Al0.5625Ga0.4375As0.625P0.375/Ge, pseudomorphic on Ge(110)
functional: HSE06+SOC
Ev(Al0.5625Ga0.4375As0.625P0.375) - Ev(Ge): -1.072 eV
computed Eg(Al0.5625Ga0.4375As0.625P0.375): 1.973 eV
computed Eg(Ge): 0.716 eV

Sc6CN2 (C2/m)
functional: DFT (r2SCAN)
unscreened Drude plasma energy: 2.87 eV
lowest unscreened intraband plasma energy over electric-field directions: 1.45 eV
lowest plasmon energy: 12.51 eV
total solar absorptance of an opaque surface: 56 %
T_lum (film thickness 10 nm): 50 %
width of the hyperbolic region: 0.01 eV

orthorhombic Si5Sn (C222)
functional: GLLB-SC
electron effective mass m*: 0.29 mₑ

monoclinic F2In (C2/c)
functional: DFT (r2SCAN)
remark: without LO-TO splitting
highest phonon wavenumber at q = 0 (without LO–TO splitting): 539 1/cm

trigonal N6Ta2TiW3 (P3m1)
functional: DFT-LDA
computed bandgap: 0.00 eV

rhombohedral AsCl6K2Tl (R3), +1.6% biaxial strain parallel to (11-20)
functional: hybrid DFT (HSE06)
lowest zone-center optical phonon frequency (negative if imaginary): 20.70 1/cm

monoclinic AsPSiZn (Cc)
functional: DFT (r2SCAN)
C11: 164 GPa
C12: 29.2 GPa
C13: 62.1 GPa
C22: 164 GPa
C23: 62.2 GPa
C33: 133 GPa

NaBaVO4 (Cmcm)
functional: DFT (r2SCAN)
formation energy from the elements: -2.76 eV per atom